According to r2SCAN, YScCmSbO7 [Imma] has an EFG V$_{zz}$ (Sb) of 11.3 ×10²¹ V/m², a Sb-site field-gradient asymmetry parameter of 0.31, a size of the Sb NMR quadrupolar coupling C$_Q$ of 149 MHz and a highest NQR transition frequency for Sb of 43.8 MHz.